AgZrSnS4 (Imma) was studied in r2SCAN, where its Ag 4d electron count per atom (filled states) equals 9.8, its occupied Ag 4d band center relative to the Fermi level equals -3.78 eV, its Zr 4d electron count per atom (filled states) equals 2.6, its Sn 5s electron count per atom (filled states) equals 1.5, its occupied Sn 5s band center relative to the Fermi level equals -6.85 eV and its Sn 5p electron count per atom (filled states) equals 1.8.